{"compound": "Pu3Br7Cl", "space_group": "P3m1", "method": "r2SCAN+rVV10", "mean Bader basin volume (Pu) [Å³]": 22.3, "mean Bader basin volume (Br) [Å³]": 40.8, "mean Bader basin volume (Cl) [Å³]": 32.0}